Calculated properties

m-ZrO2, hafnium on the zirconium site complexed with a vacant zirconium site by PBE0 (remark: the host may rearrange around Hf_Zr–v_Zr(-1); Hf_Zr–v_Zr can rearrange into a lower defect; the host may rearrange around v_Zr(-1); v_Zr can rearrange into a lower defect) => binding energy ((Hf_Zr-Va_Zr)^{-1} from Hf_Zr^{0} + Va_Zr^{-1}, energy cost of separating the pair) 0.02 eV